| crystal | space group | system | method | remark | result |
|---|---|---|---|---|---|
| Cu2NiO3 | Pmmn | - | r²SCAN | - | mean spins with what they induce (Cu) 0.73 μB; mean spins with what they induce (Ni) 1.88 μB |
| YZnGaGe | P-3m1 | (01-12) surface | r²SCAN | - | work function 4.17 eV |
| Mn3Ga(001) [I4/mmm]/CoPt(001) [P4/mmm] interface | - | - | r2SCAN+rVV10 | - | work of separation 5.27 J/m²; shortest distance across 2.69 Å; contact potential -0.94 eV |
| Cs2F12MgPd3 | R-3m, rhombohedral | - | r²SCAN | - | net moment 0.00 μB per atom |
| AgO5Te2 | C2/c, monoclinic | +1.6% biaxial strain in the (001) plane | EV93 | - | density of states within about 0.4 eV of the Fermi level 0.258 states/eV per atom |
| Sc7C5 | C2/m | - | r²SCAN | - | nearest neighbours (Sc–C) 2.25 Å |
| melt-quenched amorphous Ga2O3 | - | In on the Ga site | HSE | this method missed its lab check; a learned potential made the glass; only 2 of 6 sites gave a value | standard deviation over sites of the vertical level above valence band (charge -1 to -2) 0.06 eV |
| SZr2 | Cmcm, orthorhombic | - | r²SCAN | - | lattice constant a 3.444 Å; lattice constant b 5.972 Å; lattice constant c 11.93 Å; density 5.810 g/cm³; mean distance to the nearest neighbour 2.653 Å; mean distance from S to its 6 nearest neighbours 2.654 Å |
| Mn2ScSi2 | I4/mmm, tetragonal | - | r²SCAN | - | reflectance (450 nm) 50 %; reflectance (550 nm) 49 %; reflectance (633 nm) 52 %; reflectance (650 nm) 53 % |
| Be2Li3NaS2Te2 | Cm, monoclinic | - | PET-MAD-S 1.6 (machine-learned potential) | doubtful: the cell and its end members may not have kept one structure | energy of mixing from NaLi3Be2S4 and NaLi3Be2Te4 in the Cm structure 20.11 meV/atom |
| AuGaTe | P21/c | - | r2SCAN+rVV10 | - | mean Bader charge (Au) -0.49 e; mean Bader charge (Ga) 0.74 e; mean Bader charge (Te) -0.25 e |
| Eu2LaPb3PdPt2 | Amm2, orthorhombic | - | r²SCAN | - | field gradient's asymmetry (La) 0.99; quadrupole coupling size (La) 22.7 MHz; highest NQR line (La) 4.35 MHz; field gradient Vzz (Eu) 4.65 ×10²¹ V/m² |
| AgAu3Sn | Cmcm | - | r²SCAN | - | states at Fermi level with spin-orbit coupling 0.28 per eV per atom |
| Ag(001) on La2SiO5(−101) (X1 oxyorthosilicate structure) | - | - | r2SCAN+rVV10 | - | spacing 2.04 Å |
| MoPt2Rh5 | Pbam, orthorhombic | - | r²SCAN | - | absorption of a small sphere in water (400 to 700 nm) 6.5 μm²/μm³; absorption of a small sphere in water (700 to 1350 nm) 1.8 μm²/μm³ |
| AsBiO2Sr2Te3 | Cm, monoclinic | on the lattice of Sr2BiSbO2Te3 | r²SCAN | - | mean electron mass 0.30 electron masses |